When CsCuF5 (Immm, No. 71) is calculated with DFT (r2SCAN), the separation of the two highest valence bands in the VBM spin channel is 0.28 eV.

When Mg4IrCu2 (R-3m, No. 166) is calculated with DFT (r2SCAN), the ΔE_f is -0.15 eV/atom.

When one tin and one titanium atom with their lattice sites swapped in half-Heusler titanium nickel stannide (F-43m, No. 216) (charge: 0) is calculated with DFT (r2SCAN), the swap energy ΔE_swap for two nearby atoms is 3.91 eV.

When electrons in Ba2InO3Br (P4/nmm) is calculated with r2SCAN with spin–orbit coupling, the S (300 K, doping 1e+18 cm⁻³) is -371 μV/K, the S (300 K, doping 1e+19 cm⁻³) is -185 μV/K and the S (300 K, doping 1e+20 cm⁻³) is -57 μV/K.

We ran DFT (r2SCAN) on Hf4ZnSnN2 (P-6m2, No. 187) and found that its DOS at the Fermi level is 0.28 per eV per atom.

We ran DFT (r2SCAN) on a (10-11)-oriented surface of alpha-quartz-type gallium(III) arsenate and found that its γ_surf is 0.94 J/m2.

When lithium manganese(III,IV) oxide (LiMn2O4) (P4332, No. 212) (double counting: following, bands: pbesol, kelvin: 600) is calculated with PBEsol+DMFT at 600 K, the magnetic-ion contribution to the states at the poorer edge of the DMFT gap (0 if there is no gap or a wide band sets it) is 26 %.

When F on O's site next to a vacancy of Sc in cubic Sc2O3 (Ia-3) is calculated with PBE0, the association energy for F_{O}^+ + V_{Sc}^3- ⇌ (F_{O}–V_{Sc})^2- (energy released on pairing) is 1.38 eV.

When Sr2InF7 (P21/c, No. 14) is calculated with DFT (r2SCAN), the incompressibility is 74 GPa.

We ran r2SCAN+rVV10 on CuMgScTe3 (P21/m, No. 11) and found that its VB1–VB2 splitting is 0.08 eV.

We ran DFT (PBEsol) on Cr3Pd (Pm-3n) (on the lattice of V3Pd) (remark: doubtful) and found that its N(E) within ~0.2 eV of E_F is 1.659 states/eV per atom.

When ScNiRu2B (P4/mmm) is calculated with DFT (r2SCAN), the real part of the dielectric function at 633 nm is 3.1 and the dielectric loss factor ε″ at 633 nm wavelength is 24.

When Mg5AgIn6 (Immm, No. 71) is calculated with DFT (r2SCAN), the incompressibility is 51 GPa.

When KGaSe2 (C2/c, No. 15) is calculated with r2SCAN+rVV10, the ratio of bulk to shear moduli (K/G) is 2.27, the longitudinal speed of sound is 3.47 km s⁻¹, the transverse speed of sound is 1.83 km s⁻¹, the average sound velocity is 2.05 km s⁻¹, the T_D is 201 K and the minimum phonon thermal conductivity is 0.43 W/(m·K).

When Sr2CuNiO3Se (P4/nmm, No. 129) is calculated with HSE03, the net magnetization is 0.16 Bohr magnetons per atom.

We ran DFT (PBEsol) on Zn2PtAg (P4/mmm) (remark: without LO-TO splitting) and found that its highest-frequency Γ mode without LO–TO splitting is 209 1/cm.